Cs2AcF5 [Pnma] / PBEsol, at the ground state's structure / estimated depth of Ce³⁺'s 5d level below the conduction band: 0.25 eV
LaYB2O6 [P-1], site: Y / PBEsol, at the ground state's structure / estimated depth of Ce³⁺'s 5d level below the conduction band: 0.76 eV
Ca2YB2N4Cl [P-3m1] / PBEsol, at the ground state's structure / estimated depth of Ce³⁺'s 5d level below the conduction band: 0.35 eV
Cs2KLuH6 [Fm-3m] / PBEsol, at the ground state's structure / estimated depth of Ce³⁺'s 5d level below the conduction band: 1.05 eV
NaBa4Ga2B8O18Br3 [P4_2nm] / r2SCAN+U, at the ground state's structure / estimated depth of Ce³⁺'s 5d level below the conduction band: 1.40 eV
Sr3SiO5 [P4/ncc], site: Sr1 / r2SCAN+U, at the ground state's structure / estimated depth of Ce³⁺'s 5d level below the conduction band: 1.39 eV